Calculated properties

Calculations on ZrFe<sub>4</sub>Si<sub>2</sub> (Pnnm) with r²SCAN yield a crystallographic density D<sub>x</sub> of 6.55 g/cm³, an energy relative to competing phases of 19 meV atom⁻¹, an E<sub>coh</sub> of 5.22 eV per atom and a density of states at the Fermi level of 0.53 per eV per atom. Experiment gives ZrFe4Si2 (P42/mnm) a density of 6.63 g/cm³.
Calculations on HfCo<sub>4</sub>Ga<sub>3</sub> (I4/mmm) with GGA-PBEsol yield a crystallographic density D<sub>x</sub> of 10.53 g/cm³, a ⟨d<sub>NN</sub>⟩ of 2.495 Å, a unit-cell parameter a of 3.999 Å, a lattice constant c of 12.29 Å and a ⟨d⟩ from the Hf site to its 8 NNs of 2.579 Å.
Calculations on TeSeO<sub>4</sub> (Pmmn) with r2SCAN+rVV10 yield a crystallographic density D<sub>x</sub> of 4.84 g/cm³. When TeSeO4 (Cc) is measured, the density is 4.927 g/cm³ (X-ray diffraction).
Calculations on CaCuF<sub>4</sub> (I4/mcm) with r2SCAN+rVV10 yield a crystallographic density D<sub>x</sub> of 4.05 g/cm³, an energy relative to competing phases of -14 meV atom⁻¹ and an E<sub>coh</sub> of 4.74 eV per atom.
With r²SCAN, we obtain for Y<sub>3</sub>Pd<sub>2</sub>In<sub>7</sub> (R-3m) a crystallographic density D<sub>x</sub> of 7.652 g/cm³, a ⟨d<sub>NN</sub>⟩ of 2.930 Å, a unit-cell parameter a of 5.918 Å, a lattice constant c of 27.54 Å and a mean distance between the In site and its first-shell neighbors of 2.917 Å.
Calculations on Sr<sub>2</sub>CaAsN (Imma) with r2SCAN+rVV10 yield a crystallographic density D<sub>x</sub> of 4.16 g/cm³.
Calculations on La<sub>2</sub>SnSe (R-3m) with r²SCAN yield a crystallographic density D<sub>x</sub> of 6.07 g/cm³, an energy relative to competing phases of 33 meV atom⁻¹, an E<sub>coh</sub> of 4.98 eV per atom and a density of states at the Fermi level of 0.27 per eV per atom.
With r²SCAN, we obtain for MoO<sub>3</sub> (R-3c) a crystallographic density D<sub>x</sub> of 4.697 g/cm³, a unit-cell parameter a of 5.182 Å, a lattice constant c of 13.13 Å and a ⟨d⟩ from the Mo site to its 6 NNs of 1.897 Å. In the lab, MoO3 (rhombic, Pnma) shows a density of 4.7 g/cm³.